[r²SCAN + SOC] Ca3Ga5 in Cmcm (remark: The undoped crystal's own electrons and holes change the coefficient by 10 μV/K or more up to 10²¹ per cm³ at 300 K, up to 10²¹ at 600 K and up to 10²¹ at 900 K, and the second set's often at heavier doping and lower temperature too. Those values hang on the overlap, and on giving electrons and holes the same relaxation time. r2SCAN can close a real gap. HSE06 gives these bands no gap): intrinsic Scc(300 K) = 14 μV/K, intrinsic Scc(600 K) = 28 μV/K, intrinsic Scc(900 K) = 40 μV/K
[PET-MAD-S 1.6 (machine-learned potential)] CaS2Y in P4/mmm: elastic stiffness c44 = 24.23 GPa, Poisson's ratio (Hill) = 0.278, longitudinal sound speed in the polycrystalline material = 5.905 km/s, transverse wave speed cT in a polycrystalline solid = 3.276 km/s, θD from elastic constants = 388.0 K
[r²SCAN+rVV10] SeTeZn2 in Cm, neutral missing Zn atom (v_Zn), 2a site (0.24, 0, 0.75), Zn-rich conditions: energy of formation = 2.65 eV
[r²SCAN + SOC] AsPSnZn in Cc (remark: The undoped crystal's own electrons and holes change the coefficient by 10 μV/K or more up to 10¹⁸ per cm³ at 900 K, and the second set's often at heavier doping and lower temperature too. Those values hang on the gap, and on giving electrons and holes the same relaxation time. r2SCAN usually makes a gap too narrow. HSE06 gives these bands a gap of 1.14 eV): S_undoped(600 K) = -408 μV/K, S_undoped(900 K) = -262 μV/K
[r²SCAN+rVV10] Br6CaCs2Pu in Fm-3m: formation energy per atom = -2.06 eV atom⁻¹
[PET-OMat-S (machine-learned potential)] As2K3Na6P in Immm, (010)-plane biaxial strain: +1.5%: lowest optical phonon frequency at Γ (imaginary shown as negative) = 32.09 1/cm
[r2SCAN meta-GGA] Sc3Au4Al2 in C2/m: C11 = 152 GPa, C12 = 101 GPa, C13 = 81.4 GPa, C22 = 221 GPa, C23 = 85.6 GPa, C33 = 150 GPa
[r2SCAN meta-GGA] BiO4Te in Cc: energy of the self-trapped electron level below the conduction band edge = 2.11 eV, self-trapping energy EST for electrons = 0.72 eV, electron self-trapping energy at a metal or metalloid site = 0.72 eV
[r²SCAN+rVV10 with HSE06 band edges] Pm-3m SrTiO3(100) on Fm-3m MnSe(100): Ev(SrTiO3) - Ev(MnSe) = -2.92 eV, Ec(SrTiO3) - Ec(MnSe) = -1.78 eV
[r2SCAN meta-GGA] AlBa2CaGe2 in Ibam: principal EFG component Vzz at the Ba site = -8.42 ×10²¹ V/m², EFG asymmetry parameter η at the Ba site = 0.76, unsigned quadrupole coupling constant (QCC) of Ba = 48.1 MHz, highest nuclear quadrupole resonance frequency of barium = 26.3 MHz, principal EFG component Vzz at the Ca site = 3.07 ×10²¹ V/m², EFG asymmetry parameter η at the Ca site = 0.01
[r2SCAN meta-GGA] NiPt2 in Pnma: average Bader volume per Ni atom = 10.4 Å^3, average Bader volume per Pt atom = 16.0 Å^3
[r2SCAN meta-GGA] RuZn4Zr in F-43m: C11 = 289 GPa, C12 = 88.1 GPa, C44 = 84.6 GPa